Computed values

Calculations on orthorhombic Ir$_{5}$Y$_{7}$Te$_{8}$ in Amm2 with r²SCAN+rVV10 yield a calculated band gap of 0.58 eV. With r2SCAN, we obtain for orthorhombic Th$_{2}$SrRaO$_{6}$ in Pmc2$_{1}$ a magnetic moment of 0.00 μB/atom.